Simulation summary

We ran r2SCAN+rVV10 on monoclinic RbLi3Cl4 (C2/m) and found that its total magnetic moment is 0.00 μB/formula unit. When trigonal CoCu2Al3 (P3m1) is calculated with r²SCAN (remark: another spin order may be lower), the total spin moment is 0.93 μB/formula unit. When trigonal VZr3SSe7 (P3m1) is calculated with LDA (remark: another spin order may be lower), the total spin moment is 1.10 μB per formula unit. We ran r2SCAN+rVV10 on TaI3Br (Pm) and found that its total spin moment is 0.00 μB per formula unit. We ran LDA on orthorhombic Co4CuAgAl2 (Cmmm) (remark: another spin order may be lower) and found that its net moment per formula unit is 3.97 μB. When monoclinic Hg2InGa2AlS8 (C2) is calculated with HSE06+D3, the net moment per formula unit is 0.00 μB. We ran r2SCAN+rVV10 on TlCa2Cl5 (P21/c) and found that its magnetic moment is 0.00 μB per formula unit. We ran r²SCAN on EuTaO4 (I41/a) (remark: the magnetic order is undecided) and found that its net magnetic moment is 0.00 μB per formula unit. When orthorhombic Ge2ON2 (Cmc2_1) is calculated with r²SCAN, the total magnetic moment per formula unit is 0.00 μB. We ran r²SCAN on hexagonal KZn(CO3)F (P-6) and found that its net magnetic moment is 0.00 μB/formula unit. We ran LDA on triclinic AgMnInTe3 (P1) and found that its magnetic moment is 0.00 μB per formula unit. When monoclinic Ra5Sc4O11 (Cc) is calculated with r²SCAN, the magnetic moment per formula unit is 0.00 μB.